{"compound": "V2WCr", "space_group": "No. 71", "method": "DFT-r2SCAN", "real part of the relative permittivity at 633 nm": 1.4, "imaginary dielectric function ε_2(633 nm)": 26}
{"compound": "Pd7Cu4Au", "space_group": "No. 164", "method": "DFT-r2SCAN", "electron occupation of the 4d subshell per palladium atom": 9.4, "band center ε_4d − E_F of occupied Pd states [eV]": -2.33, "electron occupation of the 3d subshell per copper atom": 9.8, "band center ε_3d − E_F of occupied Cu states [eV]": -1.98, "electron occupation of the 5d subshell per gold atom": 9.7, "band center ε_5d − E_F of occupied Au states [eV]": -4.12}
{"compound": "CsSnSbTe3", "space_group": "P21/m", "system": "gap: G0W0, wavelength: 589, thickness: 500", "method": "an independent-particle absorption spectrum (r2SCAN+rVV10, shifted to G0W0's gap)", "calculated absorption onset offset E_onset − E_g [eV]": 0.07, "refractive index at 589 nm": 4.06, "birefringence at a wavelength of 589 nm": 1.043}
{"compound": "RhCdAuZn3", "space_group": "No. 139", "method": "DFT-HSE06", "density of states within about 0.4 eV of the Fermi energy [states/eV per atom]": 0.221, "mixing enthalpy with respect to P4/mmm RhAu2Zn3 and P4/mmm RhCd2Zn3 [meV per atom]": -23.63}
{"compound": "La2CoAuC", "space_group": "P4/mmm", "method": "DFT-r2SCAN", "total magnetic moment per atom [μB/atom]": 0.00}
{"compound": "Sr3Si2As4", "space_group": "C2/c", "method": "r2SCAN+rVV10", "effective mass of holes at 9° to the c-axis [m0]": 0.31, "m* of holes at 9° from the normal to (100) [m0]": 1.4, "m*_h,b [m0]": 2.3}
{"compound": "La4MgIn12", "space_group": "No. 229", "method": "DFT-r2SCAN", "electric field gradient (EFG) V_zz at lanthanum nuclei [×10²¹ V/m²]": 4.79, "La-site field-gradient asymmetry parameter": 0.00, "La quadrupolar coupling constant C_Q (absolute value) [MHz]": 23.8, "highest pure quadrupole resonance frequency of lanthanum [MHz]": 5.11, "electric field gradient (EFG) V_zz at magnesium nuclei [×10²¹ V/m²]": 0.00}
{"compound": "Ta2Mn3Sn", "space_group": "P63/mmc", "method": "DFT-r2SCAN", "Mn quadrupolar coupling constant C_Q (absolute value) [MHz]": 20.5, "highest pure quadrupole resonance frequency of manganese [MHz]": 6.00, "electric field gradient (EFG) V_zz at tin nuclei [×10²¹ V/m²]": -6.91, "Sn-site field-gradient asymmetry parameter": 0.91}